At the r²SCAN level, YCu₃P₂ (space group C2/m) shows a field gradient Vzz (Y) of 6.85 ×10²¹ V/m² and a field gradient's asymmetry (Y) of 0.12.
According to r²SCAN, Hf₂VGa₂ (space group P4/mbm) has a field gradient Vzz (Hf) of -9.61 ×10²¹ V/m², a field gradient's asymmetry (Hf) of 0.60, a quadrupole coupling size (Hf) of 783 MHz, a highest NQR line (Hf) of 162 MHz, a field gradient Vzz (V) of 2.78 ×10²¹ V/m² and a field gradient's asymmetry (V) of 0.00.
According to r²SCAN+rVV10, Mg₂In₂SeS₄ (space group P3̄m1) has a field gradient Vzz (Mg) of 0.188 ×10²¹ V/m², a field gradient's asymmetry (Mg) of 0.00, a quadrupole coupling size (Mg) of 0.906 MHz, a highest NQR line (Mg) of 0.272 MHz, a field gradient Vzz (In) of -11.0 ×10²¹ V/m² and a field gradient's asymmetry (In) of 0.00.
According to r²SCAN, RbRa₄O₅ (space group C2/m) has a field gradient Vzz (Rb) of 2.26 ×10²¹ V/m², a field gradient's asymmetry (Rb) of 0.09, a quadrupole coupling size (Rb) of 7.29 MHz and a highest NQR line (Rb) of 3.65 MHz.
According to r²SCAN, EuAcAl₃O₇ (space group P2₁) has a field gradient Vzz (Eu) of -15.5 ×10²¹ V/m², a field gradient's asymmetry (Eu) of 0.59, a quadrupole coupling size (Eu) of 338 MHz, a highest NQR line (Eu) of 95.7 MHz, a field gradient Vzz (Ac) of -35.8 ×10²¹ V/m² and a field gradient's asymmetry (Ac) of 0.18.
At the r²SCAN level, La2MgIn2 (space group P4/mbm) shows a field gradient Vzz (In) of -14.8 ×10²¹ V/m², a field gradient's asymmetry (In) of 0.32, a quadrupole coupling size (In) of 276 MHz and a highest NQR line (In) of 45.6 MHz.
At the r²SCAN level, La2CuN2F2 (space group I4/mmm) shows a field gradient Vzz (La) of -2.74 ×10²¹ V/m², a field gradient's asymmetry (La) of 0.00, a quadrupole coupling size (La) of 13.6 MHz, a highest NQR line (La) of 2.92 MHz, a field gradient Vzz (Cu) of 6.18 ×10²¹ V/m² and a field gradient's asymmetry (Cu) of 0.00.
According to r²SCAN, Ra₂LuPoO₆ (space group Fm3̄m) has a field gradient Vzz (Ra) of 0.00 ×10²¹ V/m², a field gradient Vzz (O) of 7.53 ×10²¹ V/m², a field gradient's asymmetry (O) of 0.00, a quadrupole coupling size (O) of 4.66 MHz and a highest NQR line (O) of 1.40 MHz.